Simulation summary

| formula | symmetry | method | result |
|---|---|---|---|
| Zn₃CrN₄ | No. 31 | r2SCAN meta-GGA | Fröhlich α (holes) 0.827; binding energy E_pol of a hole polaron 58 meV; polaron mass for holes 1.2 mₑ; average longitudinal optical (LO) phonon energy 69 meV |
| ordered In₀.₂₅Al₀.₇₅As | No. 31 | HSE06 hybrid DFT | calculated minimum vertical gap between the valence and conduction bands 2.21 eV |
| MnBO₃ | No. 15 | r2SCAN+U and HSE06 | electronic part of the relative permittivity (ε_el) 4.40; ε_ion 5.33; refr. index 2.10; refractive index anisotropy (Δn) 0.339; R (below E_g) 0.126; high-frequency polarizability α_∞ 5.81 Å³ per formula unit |
| K₇NaZn₂O₆ | No. 2 | r2SCAN meta-GGA | number of electrons in occupied 3p states per K atom 6.0; occupied K 3p band centre relative to the VBM -13.16 eV; number of electrons in occupied 3d states per Zn atom 9.9; occupied Zn 3d band centre relative to the VBM -5.07 eV; number of electrons in occupied 2p states per O atom 5.4; occupied O 2p band centre relative to the VBM -1.06 eV |